{"formula": "ScNiRh4In2", "sg": "P4/mmm", "xc": "r²SCAN", "net magnetic moment [μB per formula unit]": 0.00}
{"formula": "orthorhombic SiP", "sg": "Cmc21", "xc": "r²SCAN+rVV10", "net magnetic moment [μB per formula unit]": 0.00}
{"formula": "CrRh3", "sg": "I4/mmm", "xc": "TASK", "remark": "another spin order may be lower", "total magnetic moment [μB/formula unit]": 2.15}
{"formula": "Cu2Be7Te8", "sg": "Pm", "xc": "r²SCAN", "total spin moment [μB/formula unit]": 0.00}
{"formula": "A15 V3Sn", "xc": "AM05", "total spin moment per formula unit [μB]": 0.00}
{"formula": "Fe3Ir8", "sg": "C2/m", "xc": "LDA", "total magnetic moment per formula unit [μB]": 6.66}
{"formula": "Mn3Pt2Fe3", "sg": "R-3m", "xc": "MS0", "remark": "not the ground state; doubtful: the run may have ended in a false, metastable or unconverged electronic or spin state", "total magnetic moment [μB per formula unit]": 18.60}
{"formula": "HfVIr", "sg": "Cmcm", "xc": "r²SCAN", "net moment per formula unit [μB]": 0.00}
{"formula": "NaNiO2", "sg": "P-1", "xc": "r²SCANh", "total magnetic moment per formula unit [μB]": 0.00}
{"formula": "Sc2MoN4", "sg": "P3m1", "xc": "r²SCAN", "net moment per formula unit [μB]": 0.00}
{"formula": "monoclinic Sr2ScSbO6", "xc": "r²SCAN", "magnetic moment [μB/formula unit]": 0.00}
{"formula": "NbGe", "sg": "Fm-3m", "xc": "r²SCAN", "M_tot [μB per formula unit]": 0.00}
{"formula": "Eu2CuZn", "sg": "R3m", "xc": "rVV10", "remark": "another spin order may be lower", "magnetic moment [μB/formula unit]": 14.66}
{"formula": "ScTiCu4", "sg": "P4/mmm", "xc": "LDA", "net magnetic moment [μB per formula unit]": 0.03}
{"formula": "Pa2Sn4O9", "sg": "I4/m", "xc": "r²SCAN", "total magnetic moment per formula unit [μB]": 0.00}
{"formula": "BaSrFe4Se8", "sg": "P4/m", "xc": "r²SCAN", "remark": "not the ground state", "total magnetic moment per formula unit [μB]": 12.00}
{"formula": "LiOsO2Cl2", "sg": "I-4m2", "xc": "r²SCAN", "remark": "the magnetic order is undecided", "total spin moment [μB/formula unit]": 0.15}
{"formula": "half-Heusler PdMnSb", "xc": "GGA-PBEsol", "M_tot [μB per formula unit]": 4.03}
{"formula": "CsNiInF6", "sg": "Imma", "xc": "r²SCAN+U", "total spin moment [μB/formula unit]": 0.00}
{"formula": "GeAsSe", "sg": "C2/m", "xc": "rev-vdW-DF2", "total spin moment [μB per formula unit]": 0.00}
{"formula": "Cu24Al7Ge", "sg": "Imm2", "xc": "r²SCAN", "net moment per formula unit [μB]": 0.00}
{"formula": "Ba3Cr2WO9", "sg": "R-3m", "xc": "r²SCAN+U+rVV10", "net magnetic moment [μB/formula unit]": 0.00}
{"formula": "Pd(O2)Cl2", "sg": "P-1", "xc": "r²SCAN+rVV10", "total magnetic moment per formula unit [μB]": 0.00}
{"formula": "K4BaP2Se", "sg": "I4/mcm", "xc": "r²SCAN", "magnetic moment [μB/formula unit]": 0.00}
{"formula": "NiTh2SnF4", "sg": "R3m", "xc": "HSE06", "net moment [μB/formula unit]": 0.00}
{"formula": "La2Co3", "sg": "Cmce", "xc": "r²SCAN", "net moment per formula unit [μB]": 0.00}
{"formula": "YPd2B2C", "sg": "I4/mmm", "xc": "r²SCAN", "total magnetic moment per formula unit [μB]": 0.00}
{"formula": "Co3Cu3Cd2N2", "sg": "P-4m2", "xc": "HSE03", "remark": "another spin order may be lower", "total magnetic moment [μB per formula unit]": 4.72}
{"formula": "Ta4CoCuAl4", "sg": "Amm2", "xc": "mBEEF", "remark": "another spin order may be lower", "magnetic moment [μB/formula unit]": 1.60}
{"formula": "La2NiTiS5", "sg": "Cmc2_1", "xc": "r²SCAN", "net magnetic moment [μB/formula unit]": 0.00}
{"formula": "K2NaCoCl6", "sg": "R-3", "xc": "r²SCAN+rVV10", "total magnetic moment per formula unit [μB]": 0.00}
{"formula": "Hf2AlSi2", "sg": "Immm", "xc": "r²SCAN", "magnetic moment per formula unit [μB]": 0.00}